Calculated properties

## RhSn2 (I4/mcm, no. 140)
r²SCAN results
principal EFG component Vzz at the Rh site: -2.86 ×10²¹ V/m²
EFG asymmetry parameter η at the Rh site: 0.00
principal EFG component Vzz at the Sn site: -9.08 ×10²¹ V/m²
EFG asymmetry parameter η at the Sn site: 0.82

## Hf2TiPd (P4/mmm)
r²SCAN results
principal EFG component Vzz at the Hf site: 3.09 ×10²¹ V/m²
EFG asymmetry parameter η at the Hf site: 0.00
absolute value of eQV_zz/h at the hafnium nucleus: 252 MHz
highest Hf NQR frequency: 54.0 MHz
principal EFG component Vzz at the Ti site: 4.58 ×10²¹ V/m²
EFG asymmetry parameter η at the Ti site: 0.00

## CsRb2NpBr6 (P2_1/c, no. 14)
r²SCAN+U results
principal EFG component Vzz at the Cs site: -3.94 ×10²¹ V/m²
EFG asymmetry parameter η at the Cs site: 0.74
absolute value of eQV_zz/h at the cesium nucleus: 0.326 MHz
highest Cs NQR frequency: 0.066 MHz
principal EFG component Vzz at the Rb site: 2.56 ×10²¹ V/m²
EFG asymmetry parameter η at the Rb site: 0.58

## Ag2MnGeTe4 (I-42m)
r²SCAN+rVV10 results
principal EFG component Vzz at the Ag site: -2.57 ×10²¹ V/m²
EFG asymmetry parameter η at the Ag site: 0.02
principal EFG component Vzz at the Mn site: 2.66 ×10²¹ V/m²
EFG asymmetry parameter η at the Mn site: 0.01
absolute value of eQV_zz/h at the manganese nucleus: 21.2 MHz
highest Mn NQR frequency: 6.36 MHz

## SrSnSiO5 (C2/c)
r²SCAN results
principal EFG component Vzz at the Si site: -0.82 ×10²¹ V/m²
EFG asymmetry parameter η at the Si site: 0.44

## BaPdZn3 (Cmcm, no. 63)
r²SCAN results
principal EFG component Vzz at the Ba site: -11.6 ×10²¹ V/m²
EFG asymmetry parameter η at the Ba site: 0.18
absolute value of eQV_zz/h at the barium nucleus: 66.1 MHz
highest Ba NQR frequency: 33.2 MHz
principal EFG component Vzz at the Pd site: -8.99 ×10²¹ V/m²
EFG asymmetry parameter η at the Pd site: 0.33

## Ir3Sn2Ge2 (C2/m)
r²SCAN results
principal EFG component Vzz at the Sn site: 17.1 ×10²¹ V/m²
EFG asymmetry parameter η at the Sn site: 0.68
principal EFG component Vzz at the Ge site: 4.39 ×10²¹ V/m²
absolute value of eQV_zz/h at the germanium nucleus: 20.8 MHz
highest Ge NQR frequency: 3.46 MHz

## YbAm2NbO6 (P2_1/c, no. 14)
r²SCAN results
principal EFG component Vzz at the Nb site: -2.70 ×10²¹ V/m²
EFG asymmetry parameter η at the Nb site: 0.35
absolute value of eQV_zz/h at the niobium nucleus: 20.9 MHz
highest Nb NQR frequency: 3.45 MHz

## SrHF (P4/nmm)
r²SCAN results
principal EFG component Vzz at the Sr site: 0.138 ×10²¹ V/m²
EFG asymmetry parameter η at the Sr site: 0.00
absolute value of eQV_zz/h at the strontium nucleus: 1.02 MHz
highest Sr NQR frequency: 0.170 MHz
principal EFG component Vzz at the H site: 0.021 ×10²¹ V/m²
EFG asymmetry parameter η at the H site: 0.00

## Cs3ThNp2Se6 (C2/m, no. 12)
r²SCAN+rVV10 results
principal EFG component Vzz at the Th site: 7.84 ×10²¹ V/m²
EFG asymmetry parameter η at the Th site: 0.04
absolute value of eQV_zz/h at the thorium nucleus: 589 MHz
highest Th NQR frequency: 177 MHz

## V3Al (P2_1/m, no. 11)
r²SCAN results
principal EFG component Vzz at the Al site: -1.34 ×10²¹ V/m²
EFG asymmetry parameter η at the Al site: 0.13
absolute value of eQV_zz/h at the aluminum nucleus: 4.76 MHz
highest Al NQR frequency: 1.42 MHz

## NaCd2CrF8 (Cmmm, no. 65)
r²SCAN+U results
principal EFG component Vzz at the Cr site: 2.30 ×10²¹ V/m²
EFG asymmetry parameter η at the Cr site: 0.39
absolute value of eQV_zz/h at the chromium nucleus: 8.34 MHz
highest Cr NQR frequency: 4.27 MHz

## SrBi2Cu2O4Te2 (I4/mmm, no. 139)
r²SCAN+rVV10 results
principal EFG component Vzz at the Sr site: -8.59 ×10²¹ V/m²
EFG asymmetry parameter η at the Sr site: 0.00
absolute value of eQV_zz/h at the strontium nucleus: 63.3 MHz
highest Sr NQR frequency: 10.6 MHz
principal EFG component Vzz at the Bi site: -26.3 ×10²¹ V/m²
EFG asymmetry parameter η at the Bi site: 0.00

## BaLaMg2In2 (P-3m1, no. 164)
r²SCAN results
principal EFG component Vzz at the Ba site: -7.13 ×10²¹ V/m²
EFG asymmetry parameter η at the Ba site: 0.00
absolute value of eQV_zz/h at the barium nucleus: 40.7 MHz
highest Ba NQR frequency: 20.3 MHz
principal EFG component Vzz at the La site: 2.97 ×10²¹ V/m²
EFG asymmetry parameter η at the La site: 0.00

## TlCuHfSeS2 (Cmcm, no. 63)
r²SCAN results
principal EFG component Vzz at the Hf site: 10.8 ×10²¹ V/m²
EFG asymmetry parameter η at the Hf site: 0.14
absolute value of eQV_zz/h at the hafnium nucleus: 880 MHz
highest Hf NQR frequency: 188 MHz
principal EFG component Vzz at the Se site: 3.48 ×10²¹ V/m²
EFG asymmetry parameter η at the Se site: 0.27

## KGa3Cl8 (C2/m, no. 12)
r²SCAN+rVV10 results
principal EFG component Vzz at the K site: -1.82 ×10²¹ V/m²
EFG asymmetry parameter η at the K site: 0.56
absolute value of eQV_zz/h at the potassium nucleus: 2.66 MHz
highest K NQR frequency: 1.40 MHz